optB86b-vdW predicts that delafossite silver gallium oxide in R-3m, no. 166 has an electron effective mass of 0.33 electron masses.
PBEsol+SOC predicts that Ru2PtAl3 in P4/mmm (at 5 GPa) has a density of states within about 0.2 eV of the Fermi level of 0.483 states/eV per atom.
PET-OMAD-S (machine-learned potential) predicts that InGa5P2As4 in Pm, no. 6 (-1.2% biaxial strain in the (001) plane) has an energy relative to the unstrained cell of 2.917 meV/atom and a mean in-plane stress, positive in tension of -1.778 GPa.
r2SCAN meta-GGA predicts that TaCrC in P3m1 (+1.5% biaxial strain in the (11-20) plane, other dimensions held) has a mean distance to the nearest neighbour of 2.052 Å, a shortest distance from Cr to its first shell of neighbours of 1.992 Å and a longest distance from Cr to its first shell of neighbours of 2.012 Å.
r2SCAN meta-GGA predicts that ScZrAu2 in P4/mmm has a volume of 19.7 Å³ per atom.
r2SCAN+U gives Ba2NbVO6 in I4/mmm a bulk modulus of 165 GPa.
HISS gives Be replacing Al in Ta2AlC MAX phase (25% Be) a density of states within about 0.4 eV of the Fermi level of 0.297 states/eV per atom.
DFT (PBE) predicts that lithium metagermanate in Cmc21, no. 36 has an isotropic shear modulus of 41.7 GPa, an isotropic Young's modulus of 104 GPa, an isotropic Poisson's ratio of 0.244, an elastic constant C11 of 125 GPa, an elastic constant C12 of 40.1 GPa and an elastic constant C13 of 41.5 GPa.
r2SCAN with spin–orbit coupling gives free carriers (electrons) in Rb4SnO4 in P-1, no. 2 a highest power factor over relaxation time (300 K) of 2.7 ×10¹⁰ W/(m K² s), a highest power factor over relaxation time (600 K) of 7.4 ×10¹⁰ W/(m K² s) and a highest power factor over relaxation time (900 K) of 13 ×10¹⁰ W/(m K² s).
r2SCAN+rVV10 and r2SCAN predicts that CuHg2AlTe4 in Pmn21, no. 31 has a largest shear thickness coupling k2 of 0.4 %, a largest clamped film e31f of 0.18 C/m² and a largest harvesting figure of 0.2 GPa.
r2SCAN meta-GGA predicts that Ba3AuAl4 in Pmmn, no. 59 has a mean interband ε2 from 800 to 2500 nm of 24.
r2SCAN+rVV10 shifted to the HSE06 gap predicts that RbTl2NbBr8 in P2/m has a computed onset above band gap of 0.10 eV, an onset of direct absorption at 10 per μm of 1.38 eV and an efficiency of an ideal solar cell 0.5 μm thick by direct absorption of 29.8 %.
r2SCAN meta-GGA predicts that the (211) face of indium monosulfide in I4/mmm, no. 139 (terminated by S over In, from the bulk band edges) has a surface electron affinity of 4.44 eV.
r2SCAN with the coupling to phonons gives LiZr3In4 in I4/mmm, no. 139 (spin-orbit: if heavy) a Sommerfeld coefficient γ in r2SCAN, with any correction for spin-orbit coupling of 13.63 mJ/(mol K²).
r2SCAN meta-GGA predicts that LaTaRu2 in P4/mmm, no. 123 has a field gradient Vzz (La) of -22.8 ×10²¹ V/m², a field gradient's asymmetry (La) of 0.00, a quadrupole coupling size (La) of 113 MHz, a highest NQR line (La) of 24.3 MHz, a field gradient Vzz (Ta) of 3.02 ×10²¹ V/m² and a field gradient's asymmetry (Ta) of 0.00.
r2SCAN+rVV10 predicts that Li replacing Ag in AgGa2Se4 in P-42m, no. 111 (1 in 4) has a density of states within about 0.4 eV of the Fermi level of 0.405 states/eV per atom.
r2SCAN meta-GGA gives Cu4NiSi2S7 in P1 (at 600 K) a frequency below which heat is carried in 100 nm grains (50%) of 45 cm-1 and a frequency below which heat is carried in 100 nm grains (90%) of 68 cm-1.
r2SCAN+U gives copper(II) tantalate in Pbcn, no. 60 a formation energy of -2.65 eV per atom.
r2SCAN meta-GGA gives CsLuW2O8 in P2/c, no. 13 a rms displacement along one axis at 298 K (Cs) of 0.136 Å, a rms displacement along one axis at 298 K (Lu) of 0.076 Å, a rms displacement along one axis at 298 K (W) of 0.075 Å and a rms displacement along one axis at 298 K (O) of 0.098 Å.
HSE06 hybrid DFT gives glycine sodium nitrate in Cc, no. 9 a computed least direct gap of 5.38 eV and a computed band gap with spin-orbit coupling of 5.38 eV.
r2SCAN+U gives SrCrF4 in I4/mcm, no. 140 (remark: without LO-TO splitting) a highest zone-center phonon of 475 cm⁻¹.
r2SCAN+rVV10 predicts that C4H6DyFO6 in C2/m, no. 12 has an electron mass (along b) of 1.1 m_e, an electron mass (at 10° from a) of 1.6 m_e and an electron mass (at 10° from the normal to the ab plane) of 4.6 m_e.
r2SCAN meta-GGA gives TlCu6O8I in Fm-3m, no. 225 an interband ε2 (0.5 eV) of 17, an interband ε2 (0.75 eV) of 5.5, an interband ε2 (1 eV) of 4.9, an interband ε2 (1.25 eV) of 4.9, an interband ε2 (1.5 eV) of 7.6 and an interband ε2 (2 eV) of 7.7.
r2SCAN with HSE06 band edges predicts that the zirconium disilicide/gallium arsenide (100) contact (remark: this method failed a lab check: a barrier's change between two contacts on one III–V crystal; this method failed a lab check: a barrier's change between two nitrides or other such compounds on Si or Ge) has an electron barrier of 0.61 eV and a hole barrier of 0.61 eV.
r2SCAN+rVV10 gives Rb2TeI6 in Fm-3m a nearest neighbours (Te–I) of 2.93 Å and a nearest neighbours (Rb–I) of 4.09 Å.
r2SCAN meta-GGA gives Sc10Ge3Te3 in P31m, no. 157 a density of states within about 0.4 eV of the Fermi level of 0.750 states/eV per atom.
r2SCAN meta-GGA gives Ta2GaC MAX phase a superconducting gap of 0.10 meV, a London penetration depth of 47 nm, a coherence length of 820 nm, a Sommerfeld coefficient with phonon enhancement of 5.3 mJ/(K² mol of formula units), a states of both spins at Fermi level of 0.39 per eV per atom and a plasma energy of 5.0 eV.
r2SCAN shifted to the HSE06 gap gives Na3P in P63cm a refractive index at long wavelengths of 2.58, an electronic permittivity of 6.64, a refractive index at 589 nm of 2.93, a birefringence at long wavelengths of 0.064, a birefringence at 589 nm of 0.225 and an onset of direct absorption at 1 per μm of 1.12 eV.
HSE06 hybrid DFT gives vanadium replacing Al in AlN glass (atomic ratio Al:N = 50:50) (remark: this method missed its lab check in oxides; a learned potential made the glass) a standard deviation over sites of the vertical level above valence band (charge +2 to +1) of 0.26 eV, a standard deviation over sites of the vertical level above valence band (charge +1 to 0) of 0.41 eV, a standard deviation over sites of the vertical level above valence band (charge 0 to +1) of 0.36 eV and a standard deviation over sites of the vertical level above valence band (charge -1 to 0) of 0.47 eV.
r2SCAN meta-GGA gives Nb5Si in Cmmm, no. 65 a field gradient Vzz (Si) of 0.35 ×10²¹ V/m² and a field gradient's asymmetry (Si) of 0.44.
r2SCAN meta-GGA predicts that W2N in P-31m (on the lattice of Cr2N) has a mean distance to the nearest neighbour of 1.908 Å and a mean distance from the W site to its 3 nearest neighbours of 1.927 Å.
r2SCAN meta-GGA gives AgRuTeO6 in P-31c a Curie Weiss temperature of -268 K.